| formula | space group | case | functional | remark | result |
|---|---|---|---|---|---|
| CrPZr (100) surface | Pnma, #62 | outermost layer Zr, subsurface Cr | DFT-r2SCAN | - | surface energy σ 2.30 J/m² |
| AlCoGaRu | F-43m, #216 | - | DFT-r2SCAN | - | volume-normalized absorption cross section of a small nanosphere in water (400–700 nm) 18 μm²/μm³; volume-normalized absorption cross section of a small nanosphere in water (700–1350 nm) 7.1 μm²/μm³ |
| TiNbSi2As2 | P4mm | - | DFT-r2SCAN | - | Vzz(Ti) -1.41 ×10²¹ V/m²; asymmetry parameter of the electric field gradient at Ti 0.00; unsigned quadrupole coupling constant (QCC) of Ti 8.45 MHz; frequency of the uppermost Ti NQR line 1.81 MHz; Vzz(Nb) -3.19 ×10²¹ V/m²; asymmetry parameter of the electric field gradient at Nb 0.00 |
| Ga4SnSb2Te | I-42m | - | r2SCAN+rVV10 | - | 1D u_rms(Ga) at 0 K 0.046 angstrom; 1D u_rms(Sn) at 0 K 0.040 angstrom; 1D u_rms(Sb) at 0 K 0.039 angstrom; 1D u_rms(Te) at 0 K 0.039 angstrom |
| LaTcSiN | P4/nmm | - | DFT-r2SCAN | - | reflectance at 450 nm 43 %; reflectance at 550 nm 40 %; reflectance at 633 nm 40 %; reflectance at 650 nm 41 % |
| O9YZr4 | P1, #1 | - | DFT-r2SCAN | not an altermagnet | degree of spin polarisation of a current flowing in the best direction 0.00 %; largest altermagnetic splitting between spin-up and spin-down bands 0.00 eV; average altermagnetic (AM) splitting of opposite-spin bands 0.000 eV |
| CEr2N2O2 | P-3m1, #164 | for T = 300 K | DFT-r2SCAN | - | κph ∥ a 10 W/(m·K); κL along b 10 W/(m·K); κL,c 5.3 W/(m·K) |
| BrCsF6 | R-3m, #166 | - | DFT-HSE06 | doubtful | me* 1.83 m0 |
| MgRh3Y3Zn2 | Amm2, #38 | - | DFT-r2SCAN | - | elastic stiffness constant C11 134 GPa; elastic stiffness constant C12 88.7 GPa; elastic stiffness constant C13 85.8 GPa; elastic stiffness constant C22 138 GPa; elastic stiffness constant C23 68.1 GPa; elastic stiffness constant C33 143 GPa |
| HfPbS4Tl2 | C2/c, #15 | - | r2SCAN+rVV10 | - | unsigned quadrupole coupling constant (QCC) of Hf 136 MHz; frequency of the uppermost Hf NQR line 29.0 MHz |
| NaSbO3/NaNbO3 interface, strained to NdGaO3 (001) | - | - | a dielectric-dependent hybrid with spin–orbit coupling | this method failed a lab check: barrier for electrons | CBO (second layer − the first layer) 0.606 eV |
| Ce4NbO10 | R-3m, #166 | - | DFT-HSE06 | - | calculated band-gap energy 0.00 eV |
| Ba2Gd2O5 | P4mm, #99 | - | DFT-r2SCAN | - | me* 0.77 m0 |
| C2NiU | P4/nmm, #129 | - | DFT-r2SCAN | - | N(EF) 0.28 per eV per atom |
| Ag3La2Pd2 | C2/m, #12 | - | DFT-r2SCAN | - | free-carrier plasma energy without interband screening 3.66 eV; lowest principal unscreened plasma frequency 2.78 eV; position of the lowest plasmon resonance 9.61 eV; plasmonic FOM (−Re ε/Im ε) at 633 nm 0.11; absorptance averaged over the solar spectrum in the opaque limit 45 %; light transmittance τv of a 10 nm layer 36 % |
| ordered GaAs0.875P0.125 | F-43m, #216 | point defect C_P | r2SCAN with HSE06 band edges | - | acceptor ionization energy (0/-1) 0.03 eV; acceptor level (0/-1) below Ec 1.46 eV |
| AgAlInLiO4 | P21/m, #11 | - | DFT-r2SCAN | - | average volume per atom 11.2 Å³/atom |
| C2Cr3Mo2 | C2/m, #12 | - | DFT-r2SCAN | - | Vzz(Mo) -6.50 ×10²¹ V/m²; asymmetry parameter of the electric field gradient at Mo 0.73; unsigned quadrupole coupling constant (QCC) of Mo 3.46 MHz; frequency of the uppermost Mo NQR line 0.956 MHz; Vzz(C) 0.75 ×10²¹ V/m²; asymmetry parameter of the electric field gradient at C 0.85 |
| AgAuCl6Cs2 | I4/mmm, #139 | - | r2SCAN+rVV10 | - | band gap pressure coefficient -183 meV/GPa; calculated volumetric deformation potential of the energy gap 4.24 eV; calculated derivative of the smallest direct gap with respect to ln V 3.27 eV; hydrostatic bulk modulus 23.2 GPa |
| In2La9Y | P4/mmm, #123 | - | DFT-r2SCAN | - | modulus of rigidity (G) 19.1 GPa; Young's modulus of elasticity 47.7 GPa; Poisson's ratio 0.25; density 6.34 g cm⁻³; hydrostatic bulk modulus 31.8 GPa; universal anisotropic index 0.44 |
| Ca3Cl2O4Si | P21/c, #14 | - | DFT-r2SCAN | - | electron DOS effective mass 0.61 m0; Nc at 300 K 1.2e+19 cm⁻³; energy difference between the first and second conduction bands 0.12 eV; hole effective mass 3.0 m0; valence-band density-of-states effective mass 5.0 m0; effective DOS Nv (T = 300 K) 2.8e+20 cm⁻³ |
| Cl6GeTlTm | P312, #149 | - | r2SCAN+rVV10 | - | average volume per atom 30.0 Å³/atom |
| Nb14RhTa | P4/mmm, #123 | - | DFT-r2SCAN | - | volume-normalized absorption cross section of a small nanosphere in water (400–700 nm) 12 μm²/μm³; volume-normalized absorption cross section of a small nanosphere in water (700–1350 nm) 3.7 μm²/μm³ |
| hexagonal MoS2(0001) covered by PbF2(111) | - | - | r2SCAN+rVV10 with HSE06 band edges | - | VBO (film − the substrate) -1.57 eV; CBO (film − the substrate) 2.41 eV |